Sc4AgZn2Ga (space group R-3m) was studied in r2SCAN, where its R(450 nm) equals 48 %, its R(550 nm) equals 47 %, its R(633 nm) equals 49 % and its R(650 nm) equals 49 %.
Ca2PtGa2 (space group C2/m) was studied in r2SCAN, where its R(450 nm) equals 45 %, its R(550 nm) equals 54 %, its R(633 nm) equals 54 % and its R(650 nm) equals 54 %.
Co2SnGe (space group P21/c) was studied in r2SCAN, where its R(450 nm) equals 43 %, its R(550 nm) equals 44 %, its R(633 nm) equals 47 % and its R(650 nm) equals 48 %.
La5Ni2Cu5 (space group C2/m) was studied in r2SCAN, where its R(450 nm) equals 52 %, its R(550 nm) equals 56 %, its R(633 nm) equals 58 % and its R(650 nm) equals 59 %.